Task: estimate the r2SCAN+U+rVV10 result for NiAsO3 in P-31m, No. 162.
Answer: total magnetic moment per atom 0.00 μB per atom

Q: What does r2SCAN+rVV10 give for Sc3Ge10SbTe16 in P-1, No. 2?
A: The total magnetic moment per atom is 0.00 μB per atom.

Task: estimate the r²SCAN result for Na3BiPu2S6 (sodium bismuth plutonium sulfide) in C2/m, No. 12.
Answer: total magnetic moment per atom 0.00 μB per atom

Task: estimate the r2SCAN+U result for Ba2CuTeO6 in I4/mmm, No. 139.
Answer: total magnetic moment per atom 0.00 μB per atom

Task: estimate the r²SCAN result for AgSn2Te3 in P4/mmm.
Answer: total magnetic moment per atom 0.00 μB per atom

Task: estimate the r2SCAN+U result for NiCr3O6 (nickel chromium oxide) in C2/m, No. 12.
Answer: total magnetic moment per atom 1.00 μB per atom

Q: What does r2SCAN+U+rVV10 give for MnSn2F6 (manganese tin fluoride) in P-3m1, No. 164?
A: The total magnetic moment per atom is 0.56 μB per atom.

Q: What does r²SCAN give for Ba4Pb3Ti4Nb4O24 in P-3m1, No. 164 (remark: the magnetic order is undecided)?
A: The total magnetic moment per atom is 0.00 μB per atom.

Task: estimate the r²SCAN result for La17ScZn18Si18 (lanthanum scandium zinc silicide) in P-6m2, No. 187.
Answer: total magnetic moment per atom 0.06 μB per atom

Q: What does r²SCAN give for CuTl2As (copper thallium arsenide) in Cmcm, No. 63?
A: The total magnetic moment per atom is 0.00 μB per atom.

Task: estimate the r2SCAN+U result for Sc2TiVO6 (scandium titanium vanadium oxide) in R3, No. 146.
Answer: total magnetic moment per atom 0.00 μB per atom

Q: What does GGA-PBEsol give for ScRuCo2C (scandium ruthenium cobalt carbide) in P4/mmm, No. 123 (under biaxial strain of -2% in the (001) plane)?
A: The total magnetic moment per atom is 0.18 μB per atom.